DFT results

| formula | space group | method | splitting of the top two valence bands [eV] |
|---|---|---|---|
| Al2(B3O7)(OH) | Pnma | r2SCAN meta-GGA | 0.00 |